Computed values

r2SCAN+rVV10 gives PtKRbC2 (space group #62) a total spin moment of 0.00 μB per formula unit.